Calculated properties

We ran r²SCAN with HSE06 band edges on substitutional vanadium on the Sb site in double perovskite SmSr₂SbO₆ (remark: further charges may be stable) and found that its unpaired-spin count for q = +2 is 0.00, its unpaired-spin count for q = 0 is 0.00, its unpaired-spin count for q = -1 is 1 and its unpaired-spin count for q = -2 is 2.
We ran r²SCAN+rVV10 with HSE06 band edges on Zr on Pm's site in Cs3Pr2PmS6 (space group C2/m) (remark: further charges may be stable; 4f levels left out) and found that its (1+/0) charge transition level above the VBM is 2.64 eV and its (1+/0) charge transition level below the CBM is 0.36 eV.
We ran r²SCAN+U on V₂Si₄O₁₁ (space group P1̄, No. 2) and found that its K_0 is 93 GPa.
We ran r²SCAN + SOC on CrLi₅O₄ (space group P2/m, No. 10) and found that its magnetic anisotropy constant K is 0.060 MJ/m³ and its MAE is 0.030 meV per magnetic atom.